r²SCAN+U and HSE06 gives Co-åkermanite (Ca2CoSi2O7) a maximum polar LO phonon wavenumber of 1090 1/cm.
r²SCAN gives Mg2CrIr5B2 in P4/mbm, tetragonal a D_calc of 13.90 g/cm³, an energy above the lowest-energy combination of other phases of -12 meV atom⁻¹, an E_coh per atom of 5.96 eV atom⁻¹ and a DOS at the Fermi level of 0.20 per eV per atom.
r²SCAN+rVV10 with HSE06 band edges predicts that the ZrOS(100)/SrTiN2(001) heterointerface has a hole barrier from the film into the substrate of -0.154 eV and an electron barrier from the substrate into the film of 1.41 eV.
r²SCAN+rVV10 gives C5H12Br3Cu2N in P-1 an effective mass of holes at an angle of 4° to [1−10] of 6.6 m_e and an effective mass of holes at an angle of 11° to [110] of 23 m_e.
r²SCAN+U predicts that BiV5O10 in C2/m, monoclinic has a 6s orbital population per Bi atom (occupied states) of 1.9, an occupied Bi 6s band center relative to the valence band maximum of -10.28 eV, a 6p orbital population per Bi atom (occupied states) of 1.8, an occupied Bi 6p band center relative to the valence band maximum of -3.47 eV, a 3d orbital population per V atom (occupied states) of 3.0 and an occupied V 3d band center relative to the valence band maximum of -3.48 eV.
r²SCAN+rVV10 predicts that a self-trapped hole (STH) in ordered CdSe0.5S0.5 in P-4m2, tetragonal (remark: no self-trapped carrier was found) has a self-trapping energy of 0.00 eV.
HSE06 predicts that Ni2GaSnAl in P2/c, monoclinic (superlattice with 2/2 periodicity) has a cell volume per atom of 15 Å^3/atom.
r²SCAN+rVV10 gives AlSiTe in R-3m, rhombohedral (remark: without LO-TO splitting) a highest Γ-point phonon frequency of 487 1/cm.
HSE06+D3(BJ) predicts that CuAgIrBr6 in R3 (-2.4% biaxial strain in the (0001) plane) has a calculated Eg of 0.0 eV.
r²SCAN gives HfIrPt2 in P4/mmm, tetragonal an optical dielectric constant (real part, 633 nm) of 10 and an optical dielectric constant (imaginary part, 633 nm) of 23.
r²SCAN gives Ni8SiB2 in C2/m, monoclinic (remark: metallic, and in good metals electrons carry most of the heat) a Pugh's ductility index (B/G) of 4.77, a P-wave velocity VP of 6.15 km s⁻¹, a shear wave velocity of 2.49 km s⁻¹, an average sound velocity of 2.82 km s⁻¹, a θD of 393 K and a lower limit of lattice thermal conductivity of 1.4 W m⁻¹ K⁻¹.
r²SCAN+rVV10 predicts that AgIn3Te4 in P-4m2, tetragonal (remark: has imaginary modes; may be too low, without LO-TO splitting) has an upper limit of the phonon spectrum of 189 1/cm.
HSE06 predicts that V4MoWMnFe in Pmm2, orthorhombic (superlattice with 1/1 periodicity) has a calculated Eg of 0.0 eV.
rVV10 predicts that HfZr3SSe7 in P3m1, trigonal (remark: doubtful: two programs disagree under rVV10) has a hole effective mass (harmonic mean over directions) of 0.313 m_e.
r²SCAN gives the (01-12) surface of Mg2MnTi3S8 in R-3m (ending in Ti2S4 over Mg) a vacuum work function of 5.0 eV.
r²SCAN+rVV10 gives SbAs2P in Pm, monoclinic an optical dielectric constant (real part, 633 nm) of 21 and an optical dielectric constant (imaginary part, 633 nm) of 20.
DD-r²SCANH with spin-orbit coupling predicts that Ge3N4 in P-43m, cubic has a difference between the lowest direct and fundamental band gaps (E_dir − Eg) in DD-r2SCANH of 0.00 eV.
r²SCAN+rVV10 predicts that ZnIn5Se8 in F-43m has a reflectivity at 450 nm of 30 %, a reflectivity at 550 nm of 25 %, a reflectivity at 633 nm of 22 % and a reflectivity at 650 nm of 21 %.
r²SCAN+U predicts that NaInUCl6 in P-31c, trigonal has a calculated direct band gap of 1.56 eV and a calculated Eg^SOC of 1.25 eV.
rev-vdW-DF2 predicts that MoS5 in Cmcm, orthorhombic has an energy barrier for interlayer sliding of 3.84 meV Å⁻² and a sliding barrier ΔE_slide (larger value if there are two inequivalent gaps) of 3.84 meV Å⁻².
r²SCAN predicts that Cd3HgS3Te in Pmm2, orthorhombic (remark: without LO-TO splitting) has a highest Γ-point phonon frequency of 270 1/cm.
r²SCAN+U gives V5O9 in P1, triclinic an absolute difference between majority- and minority-spin VBM energies of 2.12 eV and an absolute difference between majority- and minority-spin CBM energies of 0.88 eV.
r²SCAN predicts that Cs2Li2GeO4 in P-1, triclinic has an electron polaron coupling constant α of 3.11, an electron polaron binding energy of 118 meV, a polaron-renormalized electron effective mass of 0.82 m_e, a valence-band Fröhlich constant of 10.6 and an average energy of the polar longitudinal-optic modes of 36 meV.
r²SCAN gives a TiGe2/CdS(10-10) Schottky junction an areal energy density of the interface of 1.02 J/m2.